DFT results

When Mn$_{2}$Co$_{3}$Ge (space group Cmmm) is calculated with PBEsol, the total spin moment per formula unit is 9.02 μB.
We ran r2SCAN on TaMnFe$_{4}$ (space group F$\bar{4}$3m) and found that its net moment is 11.88 μB per formula unit.
We ran r2SCAN+rVV10 on YAuS2 (space group R-3m) and found that its magnetic moment per formula unit is 0.00 μB.
We ran r2SCAN on La$_{2}$Co$_{2}$Al$_{2}$C (space group C2/m) and found that its total spin moment is 0.00 μB/formula unit.
We ran r2SCAN on Li$_{2}$NiPb (space group F$\bar{4}$3m) and found that its magnetic moment is 0.00 μB per formula unit.
We ran r2SCAN on SrCa$_{2}$(O$_{2}$)$_{3}$ (space group P$\bar{6}$2m) and found that its magnetic moment is 0.00 μB per formula unit.
We ran PBE on Sr2Sb2O2Se3 (space group C2/m) and found that its net moment per formula unit is 0.00 μB.
We ran r2SCAN on K$_{3}$Sr$_{2}$PuO$_{6}$ (space group C2/m) and found that its net moment is 0.00 μB/formula unit.
When Pt3Fe (space group P4/mmm) is calculated with LDA (VWN), the total spin moment per formula unit is 0.00 μB.
We ran r2SCAN+rVV10 on MoBrF$_{2}$ (space group C2/m) and found that its magnetic moment is 0.00 μB per formula unit.
When Y5CuTe4 (space group I4/m) is calculated with r2SCAN+rVV10, the total spin moment is 0.00 μB per formula unit.
When HfVS$_{3}$ (space group C2/m) is calculated with r2SCAN, the total spin moment is 0.00 μB per formula unit.
We ran r2SCAN+rVV10 on TlCuSc2S4 (space group P2/m) and found that its net moment is 0.00 μB per formula unit.
When K18BiP5 (space group Cm) is calculated with r2SCAN+rVV10, the magnetic moment is 0.00 μB/formula unit.
We ran r2SCAN on NdFeSi (space group P4/nmm) (remark: 4f moments left out) and found that its magnetic moment is 0.00 μB/formula unit.
When MgMn4AlB4 (space group Pmmm) is calculated with r2SCAN, the total spin moment per formula unit is 0.00 μB.
We ran r2SCAN on Ti$_{3}$WMn$_{2}$ (space group P4/mmm) and found that its magnetic moment per formula unit is 0.00 μB.
We ran LDA (VWN) on RbPrSe$_{2}$ (space group R$\bar{3}$m) (remark: other calculations of this phase find no net moment) and found that its magnetic moment per formula unit is 2.0 μB.
We ran RPBE on Mn$_{3}$FeSb$_{4}$ (space group P2/m) (remark: another spin order may be lower) and found that its net moment per formula unit is 11.28 μB.
We ran r2SCAN+U on La$_{16}$Ni$_{7}$MnIr$_{8}$O$_{48}$ (space group P$\bar{1}$) (remark: the magnetic order is undecided) and found that its magnetic moment is 7.00 μB/formula unit.
We ran r2SCAN on double perovskite Ba$_{2}$YSbO$_{6}$ and found that its total magnetic moment is 0.00 μB/formula unit.
We ran r2SCAN on Ag$_{4}$TeF$_{10}$ (space group I4/m) and found that its magnetic moment per formula unit is 2.00 μB.
When Nd$_{2}$Tb$_{4}$O$_{8}$(O$_{2}$) (space group Cm) is calculated with r2SCAN (remark: 4f moments left out), the net moment per formula unit is 0.00 μB.
When GdBO$_{2}$F$_{2}$ (space group Cmcm) is calculated with PBE, the total spin moment is 0.00 μB/formula unit.
When rutile tin dioxide is calculated with r2SCAN+rVV10, the net moment per formula unit is 0.00 μB.
We ran r2SCAN on SrCa$_{2}$N$_{2}$ (space group C2/m) and found that its magnetic moment is 0.00 μB per formula unit.
When BaMgZnAs$_{2}$ (space group P4$_{2}$/mmc) is calculated with r2SCAN, the magnetic moment is 0.00 μB/formula unit.
When Ba$_{5}$Y$_{8}$Zn$_{4}$O$_{21}$ (space group I4/m) is calculated with r2SCAN, the total spin moment per formula unit is 0.00 μB.
We ran LDA on Pr$_{2}$ZnSi (space group P4/mmm) (remark: another spin order may be lower) and found that its total magnetic moment per formula unit is 4.32 μB.
When NiO(OH) (space group Cm) is calculated with r2SCAN+U, the magnetic moment is 1.0 μB/formula unit.
When NiFe2Se4 (space group C2/m) is calculated with LDA (remark: other calculations of this phase find no net moment), the net magnetic moment is 3.52 μB per formula unit.
We ran r2SCAN on Y2CoRhC (space group P4/mmm) and found that its net magnetic moment is 0.00 μB per formula unit.